DFT results

ZrSiC$_{2}$ in P3m1
functional: PET-OMat-S (machine-learned potential)
conventional cell volume: 162.2 Å³
number of atoms in the cell: 12

Ta$_{6}$BSi$_{2}$ in P$\bar{6}$2m
functional: r²SCAN
volume of the unit cell: 138.1 Å³
number of atoms in the cell: 9

HfTi3C2 in Pm
functional: PET-OMat-S (machine-learned potential)
unit cell volume: 84.83 Å³
number of atoms in the cell: 6
volume per atom: 14.14 Å³

Sc$_{2}$HfN$_{3}$ in P$\bar{3}$m1
functional: r²SCAN+rVV10
volume of the unit cell: 68.16 Å³
number of formula units Z: 1

Ti$_{3}$SSe$_{3}$Te$_{2}$ in P3m1
functional: r²SCAN+D3(BJ)
unit-cell volume (9 atoms): 207.9 Å³

Cd$_{2}$Sn$_{2}$STe$_{3}$ in P4/mmm
functional: SCAN
unit-cell volume (8 atoms): 222.5 Å³

WBr2Cl2 in P2/c
functional: r²SCAN
volume of the unit cell (10 atoms): 298.4 Å³
volume per atom: 29.84 Å³

wurtzite BP
functional: LDA
volume of the unit cell: 45.35 Å³
number of formula units Z: 2
volume per atom: 11.34 Å³

Cd$_{4}$Hg$_{4}$S$_{7}$Se in Pm
functional: GGA-PBEsol
volume of the conventional unit cell (16 atoms): 408.8 Å³

Na$_{3}$BiOsVO$_{8}$ in P1
functional: r²SCAN
unit cell volume: 199.2 Å³
number of atoms in the cell: 14

TlCu$_{2}$NbS$_{4}$ in Pbcm
functional: r²SCAN+rVV10
unit cell volume: 721.6 Å³
number of atoms in the cell: 32
volume per atom: 22.55 Å³

La$_{3}$Au$_{2}$In$_{9}$ in Immm
functional: r²SCAN
unit cell volume: 717.4 Å³
number of formula units Z: 2

ZrTiCo in P4/nmm
functional: r²SCAN
conventional cell volume (Z = 2): 100.9 Å³

NbVB2 in P-1
functional: r²SCAN
unit cell volume: 164.5 Å³
number of formula units Z: 4
volume per atom: 10.28 Å³

MgZnSSe in P3m1
functional: r²SCAN+rVV10
conventional cell volume: 90.04 Å³
number of atoms in the cell: 4
volume per atom: 22.51 Å³

Ga in Fm$\bar{3}$m
functional: WC
unit cell volume (4 atoms): 71.75 Å³